The (1 -1 0) facet of CaSi2B2O8 (space group P-1) (top layer 2 B, then CaO4, from the bulk band edges) was studied in DFT (r2SCAN), where its surface electron affinity equals -0.35 eV.

Within r2SCAN+rVV10, the (0 1 0) facet of UTe4Br5 (space group P-1) (top layer Br, then Br and Te, from the bulk band edges) is found to have a surface electron affinity of 5.09 eV.

The (10-11) facet of Mg2SrP2O8 (space group P-3) (thickness t = 11.8 Å) was studied in hybrid DFT (HSE06), where its surface electron affinity equals 1.57 eV.

The (1 0 1) facet of GaInCuAgTe4 (space group I-4) (top layer Cu, then Te, from the bulk band edges) was studied in r2SCAN+rVV10, where its surface electron affinity equals 4.38 eV.